Computed values

Within DFT-PBEsol, orthorhombic TaIr5 intermetallic (#65) is found to have a unit cell volume of 173.8 Å³ and a number of atoms in the cell of 12.

AlB3N3P (P3m1) was studied in PBE+D3(BJ), where its conventional cell volume equals 66.04 Å³ and its number of formula units Z equals 1.

hexagonal UAuGa intermetallic (#194) was studied in PBEsol+D3(BJ)-ATM, where its cell volume equals 108.3 Å³ and its number of atoms in the cell equals 6.

tetragonal barium strontium scandium oxide (BaSr2Sc2O6) (#139) was studied in r2SCAN+D3(BJ)-ATM, where its unit-cell volume equals 344.3 Å³ and its number of formula units Z equals 2.

Within PET-OMat-S (machine-learned potential), Ti2W2C3 (R-3m) is found to have a volume of the unit cell (hexagonal axes) of 242.7 Å³ and a number of atoms in the cell of 21.

GaAlN2 (P-4m2) was studied in DFT-PBEsol, where its volume of the conventional unit cell equals 87.33 Å³ and its number of atoms in the cell equals 8.

Within DFT (r2SCAN), rhombohedral PdF2 (palladium(II) fluoride) (#166) is found to have a conventional cell volume (hexagonal axes, Z = 3) of 112.5 Å³.

Within LAK, monoclinic WCl4 (tungsten tetrachloride) (#12) is found to have a unit cell volume (20 atoms) of 480.2 Å³.